Computed values

Zr2B3 (Cmcm, No. 63), uniaxial strain ∥ [001]: -1%
functional: DFT (r2SCAN)
longest B–neighbour distance in the first coordination sphere: 1.849 Å
mean ε_trans: 0.153 %

Al2In2BP5 (Cm, No. 8), (010)-plane biaxial strain: -1.2%
functional: hybrid DFT (HSE06)
longest B–neighbour distance in the first coordination sphere: 2.195 Å
strain perpendicular to the (010) plane: 0.823 %